Calculated properties

C18H14BrN3O2 (space group #2) was studied in DFT-HSE06, where its calculated min. direct gap equals 2.36 eV and its calculated electronic band gap E_g with SOC included equals 2.34 eV. Within DFT-HSE06, C14H18O3 (space group #1) is found to have a calculated min. direct gap of 5.38 eV and a calculated electronic band gap E_g with SOC included of 5.38 eV. the lithium yttrium uranium sulfide LiYUS4 (space group #74) was studied in DFT-HSE06, where its calculated min. direct gap equals 2.22 eV. Within HSEsol, Mg2CaLi4Si2N6 (space group #2) is found to have a calculated min. direct gap of 4.47 eV, a calculated density of 2.76 g/cm^3 and a formation energy with respect to competing phases of 32 meV/atom.